DFT results

crystal	symmetry	functional	result
triclinic hilgardite (Ca2B5O9Cl·H2O)	P1	r²SCAN	electrons per atom (filled shells, H 1s) 0.3; band centre from the valence band top (filled shells, H 1s) -7.79 eV; electrons per atom (filled shells, B 2p) 1.1; band centre from the valence band top (filled shells, B 2p) -5.14 eV; electrons per atom (filled shells, O 2p) 5.0; band centre from the valence band top (filled shells, O 2p) -3.20 eV
monoclinic Ce4RhBr5	C2/m	r2SCAN+U	electrons per atom (filled shells, Br 4p) 5.3; band centre from the Fermi level (filled shells, Br 4p) -4.88 eV
weberite-type Gd3NbO7	C2221	r²SCAN	electrons per atom (filled shells, Gd 5d) 1.2; band centre from the valence band top (filled shells, Gd 5d) -2.49 eV; electrons per atom (filled shells, Gd 4f) 7.1; band centre from the valence band top (filled shells, Gd 4f) -2.27 eV; electrons per atom (filled shells, Nb 4d) 2.5; band centre from the valence band top (filled shells, Nb 4d) -3.98 eV
tetragonal Y2TaRh4Ge3	P-4m2	r²SCAN	electrons per atom (filled shells, Ge 4s) 1.3; band centre from the Fermi level (filled shells, Ge 4s) -9.56 eV; electrons per atom (filled shells, Ge 4p) 2.9; band centre from the Fermi level (filled shells, Ge 4p) -3.70 eV
CdPd2PtO6	Cmmm	r²SCAN	electrons per atom (filled shells, O 2p) 4.9; band centre from the Fermi level (filled shells, O 2p) -4.58 eV
monoclinic C6H16Br4N2Pb	P21/c	r2SCAN+rVV10	electrons per atom (filled shells, N 2p) 4.0; band centre from the valence band top (filled shells, N 2p) -8.68 eV; electrons per atom (filled shells, H 1s) 0.6; band centre from the valence band top (filled shells, H 1s) -7.09 eV; electrons per atom (filled shells, Pb 6s) 2.0; band centre from the valence band top (filled shells, Pb 6s) -6.61 eV
triclinic C17H15BrN2O2	P-1	r2SCAN+rVV10	electrons per atom (filled shells, N 2p) 3.4; band centre from the valence band top (filled shells, N 2p) -4.29 eV; electrons per atom (filled shells, Br 4p) 5.0; band centre from the valence band top (filled shells, Br 4p) -2.57 eV
Mg3Pt12Zn	P4/mmm	r²SCAN	electrons per atom (filled shells, Pt 5d) 9.1; band centre from the Fermi level (filled shells, Pt 5d) -3.34 eV; electrons per atom (filled shells, Zn 3d) 10; band centre from the Fermi level (filled shells, Zn 3d) -7.14 eV
tetragonal Sc2RhIn8	P4/mmm	r²SCAN	electrons per atom (filled shells, In 5p) 2.1; band centre from the Fermi level (filled shells, In 5p) -3.56 eV
Ba2Pt6SnP	C2/m	r²SCAN	electrons per atom (filled shells, Sn 5p) 3.0; band centre from the Fermi level (filled shells, Sn 5p) -3.67 eV; electrons per atom (filled shells, P 3p) 3.6; band centre from the Fermi level (filled shells, P 3p) -5.38 eV
hexagonal Y2ScMg6	P6/mmm	r²SCAN	electrons per atom (filled shells, Y 4d) 2.7; band centre from the Fermi level (filled shells, Y 4d) -1.19 eV; electrons per atom (filled shells, Sc 3d) 2.0; band centre from the Fermi level (filled shells, Sc 3d) -0.89 eV
orthorhombic NbWMo2B4	Amm2	r²SCAN	electrons per atom (filled shells, Nb 4d) 4.1; band centre from the Fermi level (filled shells, Nb 4d) -3.77 eV; electrons per atom (filled shells, W 5d) 4.8; band centre from the Fermi level (filled shells, W 5d) -3.99 eV; electrons per atom (filled shells, Mo 4d) 5.1; band centre from the Fermi level (filled shells, Mo 4d) -3.73 eV
tetragonal Y4Co3Ga16	P4/mmm	r²SCAN	electrons per atom (filled shells, Ga 4p) 2.0; band centre from the Fermi level (filled shells, Ga 4p) -3.52 eV
Rb4ZrO4	P-1	r²SCAN	electrons per atom (filled shells, Rb 4p) 6.0; band centre from the valence band top (filled shells, Rb 4p) -9.85 eV; electrons per atom (filled shells, Zr 4d) 2.1; band centre from the valence band top (filled shells, Zr 4d) -1.43 eV; electrons per atom (filled shells, O 2p) 5.1; band centre from the valence band top (filled shells, O 2p) -0.76 eV
orthorhombic C9H7NS	P212121	r2SCAN+rVV10	electrons per atom (filled shells, C 2p) 2.8; band centre from the valence band top (filled shells, C 2p) -4.79 eV; electrons per atom (filled shells, H 1s) 0.7; band centre from the valence band top (filled shells, H 1s) -6.04 eV; electrons per atom (filled shells, N 2p) 3.6; band centre from the valence band top (filled shells, N 2p) -3.46 eV
monoclinic La4RuPd2	C2/m	r²SCAN	electrons per atom (filled shells, Pd 4d) 9.3; band centre from the Fermi level (filled shells, Pd 4d) -3.30 eV
monoclinic C10H4O2S2	P21/c	r2SCAN+rVV10	electrons per atom (filled shells, S 3p) 3.7; band centre from the valence band top (filled shells, S 3p) -3.25 eV
AuMo6Te6	C2	r2SCAN+rVV10	electrons per atom (filled shells, Au 5d) 9.7; band centre from the Fermi level (filled shells, Au 5d) -4.27 eV; electrons per atom (filled shells, Mo 4d) 5.2; band centre from the Fermi level (filled shells, Mo 4d) -2.33 eV; electrons per atom (filled shells, Te 5s) 1.8; band centre from the Fermi level (filled shells, Te 5s) -11.23 eV
Cs4GaBr7	C2	r2SCAN+rVV10	electrons per atom (filled shells, Cs 5p) 6.0; band centre from the valence band top (filled shells, Cs 5p) -6.94 eV; electrons per atom (filled shells, Ga 4s) 1.0; band centre from the valence band top (filled shells, Ga 4s) -7.29 eV; electrons per atom (filled shells, Ga 4p) 1.6; electrons per atom (filled shells, Br 4p) 5.6
orthorhombic Sc5Si4	Pnma	r²SCAN	electrons per atom (filled shells, Sc 3d) 1.9; band centre from the Fermi level (filled shells, Sc 3d) -1.87 eV; electrons per atom (filled shells, Si 3p) 3.3; band centre from the Fermi level (filled shells, Si 3p) -2.75 eV
hexagonal Mg2Co3Si	P63/mmc	r²SCAN	electrons per atom (filled shells, Co 3d) 7.9; band centre from the Fermi level (filled shells, Co 3d) -2.62 eV; electrons per atom (filled shells, Si 3p) 3.6; band centre from the Fermi level (filled shells, Si 3p) -4.11 eV
MgZr6Zn	Pm-3	r²SCAN	electrons per atom (filled shells, Zr 4d) 3.3; band centre from the Fermi level (filled shells, Zr 4d) -1.14 eV; electrons per atom (filled shells, Zn 3d) 9.9; band centre from the Fermi level (filled shells, Zn 3d) -6.79 eV
Rb7NaGe8	Pa-3	r²SCAN	electrons per atom (filled shells, Rb 4p) 6.0; band centre from the valence band top (filled shells, Rb 4p) -11.88 eV; electrons per atom (filled shells, Ge 4s) 1.6; band centre from the valence band top (filled shells, Ge 4s) -6.71 eV; electrons per atom (filled shells, Ge 4p) 3.0; band centre from the valence band top (filled shells, Ge 4p) -1.21 eV
tetragonal MnPdAl2	P4/mmm	r²SCAN	electrons per atom (filled shells, Mn 3d) 5.8; band centre from the Fermi level (filled shells, Mn 3d) -2.79 eV; electrons per atom (filled shells, Pd 4d) 9.3; band centre from the Fermi level (filled shells, Pd 4d) -4.22 eV; electrons per atom (filled shells, Al 3p) 2.3; band centre from the Fermi level (filled shells, Al 3p) -4.07 eV
cubic Dy3Cu3Sb4	I-43d	r²SCAN	electrons per atom (filled shells, Sb 5p) 3.8; band centre from the valence band top (filled shells, Sb 5p) -2.90 eV
orthorhombic V12NiSi3	Pmmm	r²SCAN	electrons per atom (filled shells, V 3d) 4.0; band centre from the Fermi level (filled shells, V 3d) -1.69 eV; electrons per atom (filled shells, Ni 3d) 8.7; band centre from the Fermi level (filled shells, Ni 3d) -2.83 eV; electrons per atom (filled shells, Si 3p) 3.2; band centre from the Fermi level (filled shells, Si 3p) -3.67 eV
tetragonal HfZr2Sn	P4/mmm	r²SCAN	electrons per atom (filled shells, Hf 5d) 3.0; band centre from the Fermi level (filled shells, Hf 5d) -1.71 eV; electrons per atom (filled shells, Zr 4d) 3.2; band centre from the Fermi level (filled shells, Zr 4d) -1.63 eV; electrons per atom (filled shells, Sn 5s) 1.3; band centre from the Fermi level (filled shells, Sn 5s) -8.32 eV
orthorhombic Cs2HgBr	Cmcm	r2SCAN+rVV10	electrons per atom (filled shells, Cs 5p) 6.0; band centre from the Fermi level (filled shells, Cs 5p) -10.75 eV; electrons per atom (filled shells, Hg 5d) 10; band centre from the Fermi level (filled shells, Hg 5d) -7.79 eV; electrons per atom (filled shells, Br 4p) 5.8; band centre from the Fermi level (filled shells, Br 4p) -4.74 eV
RbYSe2	R-3m	r2SCAN+rVV10	electrons per atom (filled shells, Rb 4p) 6.0; band centre from the valence band top (filled shells, Rb 4p) -10.48 eV; electrons per atom (filled shells, Y 4d) 1.7; electrons per atom (filled shells, Se 4p) 4.9; band centre from the valence band top (filled shells, Se 4p) -1.51 eV
monoclinic La6P2NTe3	C2/m	r2SCAN+rVV10	electrons per atom (filled shells, N 2p) 4.0; band centre from the Fermi level (filled shells, N 2p) -2.68 eV; electrons per atom (filled shells, Te 5s) 1.6; band centre from the Fermi level (filled shells, Te 5s) -11.66 eV; electrons per atom (filled shells, Te 5p) 4.4; band centre from the Fermi level (filled shells, Te 5p) -3.35 eV
V4MnRu5	P4/mmm	r²SCAN	electrons per atom (filled shells, V 3d) 3.8; band centre from the Fermi level (filled shells, V 3d) -2.87 eV; electrons per atom (filled shells, Mn 3d) 5.5; band centre from the Fermi level (filled shells, Mn 3d) -2.93 eV; electrons per atom (filled shells, Ru 4d) 7.3; band centre from the Fermi level (filled shells, Ru 4d) -3.44 eV
tetragonal PuPd6Hg	P4/mmm	r²SCAN	electrons per atom (filled shells, Pu 6d) 2.7; band centre from the Fermi level (filled shells, Pu 6d) -3.08 eV; electrons per atom (filled shells, Pu 5f) 5.0; band centre from the Fermi level (filled shells, Pu 5f) -1.89 eV; electrons per atom (filled shells, Pd 4d) 9.3; band centre from the Fermi level (filled shells, Pd 4d) -2.54 eV